Calculated properties

v2-sregTM run on NbPt2Se3Te3 (space group P3m1, no. 156) finished: mean density of states in a window of roughly ±0.2 eV centred on EF = 0.469 states/eV per atom
SCAN+rVV10 run on Mn (elemental manganese) (space group Pm-3n, no. 223), (111) face, 6.6 Å thick film (remark: doubtful) finished: mean density of states in a window of roughly ±0.2 eV centred on EF = 0.604 states/eV per atom, spin polarisation of the electronic states near the Fermi level = -4.47 %, highest spin moment of any atom = 3.969 μ_B
LDA run on TiSSe (space group P3m1, no. 156) finished: mean density of states in a window of roughly ±0.2 eV centred on EF = 0.288 states/eV per atom
PBEsol run on FePt2Zn (space group P4/mmm), (110) surface, 3.9 Å film finished: mean density of states in a window of roughly ±0.2 eV centred on EF = 0.798 states/eV per atom, highest spin moment of any atom = 3.092 μ_B
r2SCAN run on Rh3In (space group Pm-3m, no. 221), keeping the Pt3In lattice finished: mean density of states in a window of roughly ±0.2 eV centred on EF = 1.144 states/eV per atom, mean Fermi speed = 3.036 10⁵ m/s, ħω_p (directional average) = 4.779 eV, orientation-averaged ρλ product = 8.734 10⁻¹⁶ Ω m²
rev-vdW-DF2 run on Ge3C (space group P63mc) finished: mean density of states in a window of roughly ±0.2 eV centred on EF = 0.177 states/eV per atom
LDA run on AlBAsSb (space group R3m, no. 160) finished: mean density of states in a window of roughly ±0.2 eV centred on EF = 0.183 states/eV per atom, mean Fermi speed = 3.922 10⁵ m/s
HSE06 run on FeRuPt4Ni4 (space group P4mm, no. 99), +1.5% equibiaxial strain in (110) finished: mean density of states in a window of roughly ±0.2 eV centred on EF = 0.408 states/eV per atom, spin polarisation of the electronic states near the Fermi level = -6.46 %, highest spin moment of any atom = 3.432 μ_B
SG4 run on Nb4WMo (space group P-3m1) finished: mean density of states in a window of roughly ±0.2 eV centred on EF = 0.939 states/eV per atom
HSE06 run on La4Al4SeS (space group C2/m, no. 12) finished: mean density of states in a window of roughly ±0.2 eV centred on EF = 0.313 states/eV per atom
rev-vdW-DF2 run on TaMo2S5Te (space group P3m1, no. 156) finished: mean density of states in a window of roughly ±0.2 eV centred on EF = 0.286 states/eV per atom, Hill-averaged shear modulus GH = 36.50 GPa, aggregate Young's modulus Y (VRH) = 89.61 GPa, second-order elastic constant C11 = 196.9 GPa, second-order elastic constant C12 = 53.47 GPa, second-order elastic constant C13 = 14.11 GPa
AM05 run on AlB2-type HfB2 (space group P6/mmm) finished: mean density of states in a window of roughly ±0.2 eV centred on EF = 0.104 states/eV per atom